{"formula": "CaF₆HgMg", "sg": "P4₂nm", "xc": "DFT (r2SCAN)", "E_f [eV per atom]": -3.2}
{"formula": "GeIn₂O₆Zn", "sg": "P6̄m2", "xc": "MACE-MPA-0 (machine-learned potential)", "E_f [eV per atom]": -1.6}
{"formula": "PbPd₄Sn", "sg": "Pmn2₁", "xc": "mBEEF", "remark": "doubtful: it includes the strain energy of another functional's geometry", "E_f [eV per atom]": -0.4}
{"formula": "Pd3Ag2Sb", "sg": "Cmmm", "xc": "optB88-vdW", "E_f [eV per atom]": -0.2}